First-principles data

Compound, Space group, Case, expt., Functional, Result
Cs2F7GeK, "P4/mbm, tetragonal", -, -, r2SCAN, crystal density 4.06 g/cm³; cohesive energy 4.07 eV atom⁻¹
CsF6LiZr, "P312, trigonal", -, -, r2SCAN, crystal density 3.41 g/cm³; cohesive energy 5.13 eV atom⁻¹
Ca3GeN, "Pnma, orthorhombic", -, -, r2SCAN+rVV10, crystal density 3.13 g/cm³; formation energy ΔEcp relative to the most competing phases -7 meV per atom; cohesive energy 4.00 eV atom⁻¹; D(EF) 0.16 per eV per atom
CInNb2 MAX phase, -, -, density = 8.3 g/cm³, r2SCAN, crystal density 8.21 g/cm³; cohesive energy 6.24 eV atom⁻¹; D(EF) 0.42 per eV per atom
Eu2TeI2, P-3m1, -, -, r2SCAN+rVV10, crystal density 5.70 g/cm³; formation energy ΔEcp relative to the most competing phases 10 meV per atom; cohesive energy 3.93 eV atom⁻¹
CoNi2Si, "I4/mmm, tetragonal", -, -, r2SCAN, crystal density 7.99 g/cm³; formation energy ΔEcp relative to the most competing phases 96 meV per atom; cohesive energy 4.98 eV atom⁻¹; D(EF) 0.44 per eV per atom
F12P2Ra, "C2, monoclinic", -, -, r2SCAN+rVV10, crystal density 4.22 g/cm³; cohesive energy 4.47 eV atom⁻¹
BaHg2K, "Fm-3m, cubic", -, -, PBE, crystal density 6.53 g/cm³; formation energy ΔEcp relative to the most competing phases 49 meV per atom; cohesive energy 1.13 eV atom⁻¹; D(EF) 1.04 per eV per atom
Si, "C2/c, monoclinic", no spin, "Si (Fd-3m): density = 2.33 g/cm³ (bulk), cohesive energy = 456 kJ/mol (heat of atomization)", PBE, crystal density 2.65 g/cm³; cohesive energy 4.30 eV atom⁻¹; D(EF) 0.24 per eV per atom
AlTc3, "P63/mmc, hexagonal", -, -, PBEsol, crystal density 9.44 g/cm³; D(EF) 1.08 per eV per atom
Al3CoO6, "R3, rhombohedral", -, -, r2SCAN, crystal density 4.60 g/cm³; formation energy ΔEcp relative to the most competing phases 24 meV per atom; cohesive energy 6.04 eV atom⁻¹
Gd15O20Se4Y, "Pm, monoclinic", -, -, r2SCAN, crystal density 8.02 g/cm³; formation energy ΔEcp relative to the most competing phases 30 meV per atom; cohesive energy 6.79 eV atom⁻¹
CdHfF6, Fm-3m, -, -, r2SCAN, crystal density 4.48 g/cm³; formation energy ΔEcp relative to the most competing phases 24 meV per atom; cohesive energy 5.05 eV atom⁻¹
Hf9Li2Mg4N14, "P-3m1, trigonal", -, -, r2SCAN+rVV10, crystal density 9.96 g/cm³; formation energy ΔEcp relative to the most competing phases 34 meV per atom; cohesive energy 6.49 eV atom⁻¹; D(EF) 0.10 per eV per atom
TlSe-type In0.5Ga0.5Te, "I4/mcm, tetragonal", -, -, r2SCAN, crystal density 5.90 g/cm³; formation energy ΔEcp relative to the most competing phases 103 meV per atom; cohesive energy 2.80 eV atom⁻¹; D(EF) 0.00 per eV per atom
CsSbAsF7, P-1, -, -, r2SCAN, crystal density 3.96 g/cm³; formation energy ΔEcp relative to the most competing phases 28 meV per atom; cohesive energy 3.76 eV atom⁻¹
Li3B2O4F, Ibam, -, -, r2SCAN, crystal density 2.32 g/cm³; cohesive energy 5.57 eV atom⁻¹
B8CoV, "Fdd2, orthorhombic", -, -, r2SCAN, crystal density 4.37 g/cm³; formation energy ΔEcp relative to the most competing phases 113 meV per atom; cohesive energy 6.08 eV atom⁻¹; D(EF) 0.13 per eV per atom
C3NCl, P21/m, -, -, r2SCAN+D4, crystal density 1.61 g/cm³; formation energy ΔEcp relative to the most competing phases 760 meV per atom
Li2OsSi, "F-43m, cubic", -, -, r2SCAN, crystal density 7.98 g/cm³; cohesive energy 4.19 eV atom⁻¹; D(EF) 0.29 per eV per atom
O8Si3Ti, "Immm, orthorhombic", -, -, r2SCAN, crystal density 4.251 g/cm³; mean nearest-neighbour distance 1.784 Å; unit-cell edge length a 5.516 Å; b-axis lattice constant 6.011 Å; unit-cell edge length c 6.128 Å; mean distance between the titanium site and the 6 closest atoms 1.917 Å
BHf3Sn3Zr2, "P63/mcm, hexagonal", -, -, r2SCAN, crystal density 9.99 g/cm³; formation energy ΔEcp relative to the most competing phases 1 meV per atom; cohesive energy 5.81 eV atom⁻¹; D(EF) 0.55 per eV per atom
Co7Ni3Ga4, R3, -, -, r2SCAN, crystal density 9.08 g/cm³; formation energy ΔEcp relative to the most competing phases 178 meV per atom; cohesive energy 4.20 eV atom⁻¹; D(EF) 0.76 per eV per atom
In2LiO6Sb, "Pmn21, orthorhombic", -, -, r2SCAN, crystal density 6.18 g/cm³; formation energy ΔEcp relative to the most competing phases -13 meV per atom; cohesive energy 4.46 eV atom⁻¹
BeEuP, "P-6m2, hexagonal", -, -, r2SCAN, crystal density 5.92 g/cm³; formation energy ΔEcp relative to the most competing phases -2 meV per atom; cohesive energy 4.09 eV atom⁻¹; D(EF) 0.61 per eV per atom
C15 NpOs2, -, -, -, r2SCAN, crystal density 19.03 g/cm³; formation energy ΔEcp relative to the most competing phases 14 meV per atom; cohesive energy 7.05 eV atom⁻¹; D(EF) 1.06 per eV per atom
Zr7Rh3, P63mc, -, -, r2SCAN, crystal density 7.54 g/cm³; formation energy ΔEcp relative to the most competing phases 0 meV per atom; cohesive energy 6.15 eV atom⁻¹; D(EF) 0.95 per eV per atom
F6FePb2, "Cmce, orthorhombic", -, -, r2SCAN+U, crystal density 7.73 g/cm³; formation energy ΔEcp relative to the most competing phases 13 meV per atom
PtSi2, "Fm-3m, cubic", -, -, r2SCAN, crystal density 8.71 g/cm³; cohesive energy 5.43 eV atom⁻¹; D(EF) 0.246 per eV per atom
O6ReV, "P1, triclinic", -, -, r2SCAN, crystal density 5.31 g/cm³; formation energy ΔEcp relative to the most competing phases 21 meV per atom; cohesive energy 5.64 eV atom⁻¹
Ta2Co2NiSi, Ama2, -, -, r2SCAN, crystal density 12.46 g/cm³; formation energy ΔEcp relative to the most competing phases 28 meV per atom; cohesive energy 6.21 eV atom⁻¹; D(EF) 0.76 per eV per atom
C14 Be2V, "P63/mmc, hexagonal", -, density = 3.834 g/cm³ (X-ray density), BEEF-vdW, crystal density 3.93 g/cm³; D(EF) 0.59 per eV per atom